Simulation summary

Nb4GeSiC2 (P-6m2) was studied in r2SCAN meta-GGA, where its formation enthalpy equals -0.60 eV atom⁻¹.
zircon-type ScAsO4 (I41/amd) was studied in r2SCAN shifted to the HSE06 gap, where its direct-transition absorption onset at α = 1 × 10⁴ cm⁻¹ equals 6.42 eV, its computed onset energy in excess of the band gap E_g equals 0.42 eV, its direct-transition absorption onset at α = 10 × 10⁴ cm⁻¹ equals 6.99 eV, its direct contribution to the absorption coefficient at 589 nm equals 0.00 per μm and its theoretical maximum power conversion efficiency of a 0.5 μm thick solar cell from direct absorption equals 0.0 %.
Y₅Tl₄In (P4/mmm) was studied in r2SCAN meta-GGA, where its average Y Bader charge equals 1.46 e, its average Tl Bader charge equals -1.46 e and its average In Bader charge equals -1.43 e.
Rh₃In (Pm3̄m) (lattice fixed to that of Pt₃In) was studied in DFT (PBEsol), where its N(E) within ~0.2 eV of E_F equals 1.291 states/eV per atom, its average Fermi velocity equals 2.697 10⁵ m/s, its direction-averaged Drude plasma frequency equals 4.632 eV and its directionally averaged resistivity–mean free path product equals 8.321 10⁻¹⁶ Ω m².
Within r2SCAN meta-GGA, Pd₈GaSb₂ (C2/m) is found to have an absorptive part of the interband relative permittivity at 3 eV of 9.8 and an absorptive part of the interband relative permittivity at 5 eV of 6.3.
Within r2SCAN meta-GGA, Sc₄Si₃Se (Cmcm) is found to have an average volume per atom of 18.6 Å3/atom.
Within r2SCAN meta-GGA, La₈Zn₇C₈As (Cm) is found to have an average volume per atom of 20.2 Å3/atom.
orthorhombic LiGaS₂ was studied in HSE06 hybrid DFT, where its hole Fermi surface complexity factor (HSE06) equals 1.1, its HSE06 hole effective mass along the lightest direction equals 0.60 m₀, its maximum effective mass of holes over all directions with the HSE06 hybrid functional equals 1.78 m₀, its minimum vertical separation between the two highest valence bands near the VBM (HSE06) equals 0.07 eV, its assured hole Fermi surface complexity factor (HSE06) equals 1.1 and its assured m*_DOS,h (HSE06) equals 1.17 m₀.
Within r2SCAN meta-GGA, Sc₅Ni₄Rh (P4/mmm) is found to have a C11 of 194 GPa, a C12 of 88.2 GPa, a C13 of 87.4 GPa, a C33 of 192 GPa, a C44 of 52.8 GPa and a C66 of 50.6 GPa.
Re3Fe2Co3 (Pm) was studied in HISS, where its N(E) within ~0.4 eV of E_F equals 0.411 states/eV per atom, its spin polarisation of the electronic states near the Fermi level equals -7.27 % and its maximum atom-resolved spin moment equals 3.378 μB.
SrCaAgAu (Amm2) was studied in r2SCAN meta-GGA, where its C11 equals 64.3 GPa, its C12 equals 32.5 GPa, its C13 equals 33.4 GPa, its C22 equals 52.1 GPa, its C23 equals 27.0 GPa and its C33 equals 63.1 GPa.
B on C's site next to O on C's site in C (Fd-3m) was studied in r2SCAN meta-GGA, where its binding energy (> 0 is attractive) for (B_C-O_C)⁺ formed from B_C⁻ + O_C²⁺ equals 3.65 eV, its binding energy (> 0 is attractive) for (B_C-O_C)⁰ formed from B_C⁻ + O_C⁺ equals 2.77 eV, its binding energy (> 0 is attractive) for (B_C-O_C)⁻ formed from B_C⁻ + O_C⁰ equals 1.44 eV and its binding energy (> 0 is attractive) for (B_C-O_C)²⁻ formed from B_C⁻ + O_C⁻ equals 0.59 eV.
Zr2TaMo (P4mm) was studied in r2SCAN meta-GGA, where its volume-specific absorption cross-section σ_abs/V of a small sphere in H₂O (400–700 nm) equals 13 μm²/μm³ and its volume-specific absorption cross-section σ_abs/V of a small sphere in H₂O (700–1350 nm) equals 4.8 μm²/μm³.
Within r2SCAN+rVV10 with HSE06 band edges, a Mg substitutional on In (Mg_In) in AgCuInGaTe₄ (I4̄) (defect formation energy minimized over growth conditions) is found to have an E_f(q = 0, E_F = E_VBM) of 0.60 eV and an E_f(q = -1, E_F = E_VBM) of 0.62 eV.
Within r2SCAN meta-GGA, K₂NaAlO₃ (Cmme) is found to have an effective mass of electrons along the crystallographic a axis of 0.41 m₀, an electron effective mass along [010] of 0.44 m₀ and a conduction-band effective mass along c of 0.49 m₀.
Li₂Mg₄Si₂Te (P3̄m1) was studied in HSE06+D3, where its computed E_g^dir equals 1.96 eV, its density equals 2.67 g/cc and its E_hull (compound itself excluded from the hull) equals 39 meV/atom.
Rb₂Sc₂Sb₂O (I4/mmm) was studied in r2SCAN+rVV10, where its convex hull distance ΔE_hull equals 38 meV/atom, its cohesive energy (E_coh) equals 4.19 eV atom⁻¹, its density equals 4.53 g/cc and its ΔH_f (incl. SOC) equals -1.542 eV atom⁻¹.
AsTe (I4/mmm) was studied in rVV10, where its average volume per atom equals 28.9 Å3/atom.
Sr₄N₂S (Cmcm) was studied in r2SCAN meta-GGA, where its convex hull distance ΔE_hull equals 28 meV/atom, its cohesive energy (E_coh) equals 3.98 eV atom⁻¹ and its density equals 4.20 g/cc.
La₆IrSe₅ (C2/m) was studied in r2SCAN+rVV10, where its N(E_F) with SOC equals 0.61 per eV per atom.
CoRuF₆ (R3̄) was studied in r2SCAN+U (remark: without LO-TO splitting), where its maximum zone-center phonon frequency (no LO-TO splitting) equals 615 1/cm.
Within r2SCAN+rVV10, Sr₃In₂P₄ (Pnnm) is found to have an average on-site force constant of Sr of 78 N/m, an average on-site force constant of In of 123 N/m and an average on-site force constant of P of 111 N/m.
Within r2SCAN with HSE06 band edges, a vacant O site (Va_O) in BaCa₂Ti₂O₇ (I4/mmm) (4e site at (0, 0, 0.3), most favorable growth conditions for the defect) (remark: further charges may be stable; The perfect crystal gains by a distortion that a defect or a carrier set off in another calculation, so it is probably unstable at 0 K, and these numbers are for the undistorted form) is found to have a formation energy for E_F in the middle of the band gap of -3.23 eV.
Within r2SCAN meta-GGA, CaGa₂SiP₂N₂ (Fmm2) (remark: doubtful: the cell and its end members may not have kept one structure) is found to have an alloy formation enthalpy from the I4̄2m parent compounds CaGa₂SiN₄ and CaGa₂SiP₄ of 136.9 meV/atom.